r2SCAN gives orthorhombic CuNi$_{2}$Hf$_{3}$ (#65) a unit cell volume of 192.6 Å³ and a number of formula units Z of 2.

r2SCAN+rVV10 predicts that monoclinic BiZnBa$_{2}$Sb (#11) has a unit cell volume of 366.3 Å³, a number of atoms in the cell of 10 and a volume per atom of 36.63 Å³.

HSE06 gives Ag2Zn3SiO6 (P31m) a unit cell volume of 154.2 Å³ and a number of atoms in the cell of 12.

PET-MAD-S 1.6 (machine-learned potential) gives orthorhombic GaIn$_{3}$P$_{2}$As$_{2}$ (#38) a unit cell volume of 410.5 Å³ and a number of atoms in the cell of 16.

r2SCAN+rVV10 predicts that CaSnP2S6 (Pc) has a unit cell volume of 443.2 Å³ and a number of formula units Z of 2.

PBEsol gives rhombohedral HfAl$_{2}$BaO$_{6}$ (#148) a unit cell volume (hexagonal axes, 30 atoms) of 424.5 Å³ and a volume per atom of 14.15 Å³.

r2SCAN gives orthorhombic Al$_{5}$Ga$_{2}$Ge$_{3}$Sb$_{6}$ (#44) a unit cell volume (Z = 2) of 887.7 Å³.

r2SCAN+rVV10 predicts that monoclinic CrMgO$_{4}$ (#12) has a unit cell volume (48 atoms) of 586.1 Å³ and a volume per atom of 12.21 Å³.

r2SCAN+rVV10 predicts that triclinic Ni$_{3}$WP$_{4}$ (#2) has a unit cell volume (16 atoms) of 210.2 Å³.

LDA gives trigonal GaInScN$_{3}$ (#156) a unit cell volume of 65.29 Å³ and a number of formula units Z of 1.

SevenNet-l3i5 (machine-learned potential) predicts that orthorhombic NbTa$_{2}$Si$_{6}$ (#21) has a unit cell volume (Z = 2) of 264.9 Å³.

PET-OMAD-S (machine-learned potential) predicts that orthorhombic WTaCN (#25) has a unit cell volume (Z = 2) of 83.89 Å³ and a volume per atom of 10.49 Å³.

r2SCAN gives monoclinic Ga$_{3}$Pd$_{9}$Sr (#12) a unit cell volume (Z = 2) of 422.0 Å³.

r2SCAN predicts that orthorhombic Ga$_{3}$CuSc$_{2}$ (#69) has a unit cell volume (Z = 8) of 817.0 Å³ and a volume per atom of 17.02 Å³.

r2SCAN+U gives tetragonal FeMnSr$_{3}$O$_{7}$ (#107) a unit cell volume (Z = 2) of 294.0 Å³.

r2SCAN predicts that CdZn3O4 (Amm2) has a unit cell volume of 216.3 Å³ and a number of formula units Z of 2.

r2SCAN gives TiCo4Ag3 (I4/mmm) (remark: doubtful) a unit cell volume (16 atoms) of 224.7 Å³.

HSE06 gives Li2AgSb (F-43m) a unit cell volume of 289.4 Å³ and a number of atoms in the cell of 16.

r2SCAN gives CuCr2O4(SO4)2 (P21/c) a unit cell volume of 767.0 Å³ and a number of atoms in the cell of 68.

r2SCAN gives hexagonal CrTl$_{3}$O$_{3}$ (#176) a unit cell volume (Z = 2) of 304.2 Å³.

r2SCAN+rVV10 predicts that triclinic C$_{16}$H$_{22}$Ce$_{2}$O$_{14}$P$_{4}$ (#2) has a unit cell volume (58 atoms) of 575.9 Å³.

r2SCAN predicts that trigonal BeMgO$_{2}$ (#156) has a unit cell volume (Z = 1) of 33.92 Å³.

CHGNet 0.3.0 (machine-learned potential) predicts that orthorhombic Mo$_{2}$W$_{3}$Si$_{10}$ (#69) has a unit cell volume of 818.6 Å³ and a number of formula units Z of 4.

r2SCAN predicts that monoclinic ordered Ge$_{0.5}$Si$_{2.5}$N$_{4}$ (#9) has a unit cell volume of 600.9 Å³ and a number of atoms in the cell of 56.